First-principles data

Task: estimate the AM05 result for Li$_{2}$RhGaO$_{4}$ (space group P$\bar{3}$m1).
Answer: unit cell volume (Z = 1) 91.50 Å³ and volume per atom 11.44 Å³

Task: estimate the PET-OMAD-S (machine-learned potential) result for Cs3KCu3Ag (space group Pmm2).
Answer: unit cell volume 287.7 Å³, number of formula units Z 1 and volume per atom 35.96 Å³

Q: What does GFN1-xTB (tight binding) give for ZrTi$_{7}$N$_{4}$ (space group Cm) (remark: doubtful: it relaxed to a cell whose proportions differ from the given one's by over 8%)?
A: The unit cell volume is 294.7 Å³ and the number of atoms in the cell is 24.

Q: What does r²SCAN+SOC give for InBSb$_{2}$ (space group P3m1)?
A: The unit cell volume (4 atoms) is 104.0 Å³.